Calculated properties

Q: What does PBEsol+DMFT give for Co₂Ge (Pnma)?
A: The Sommerfeld parameter γ is 20.421 mJ/(mol K²).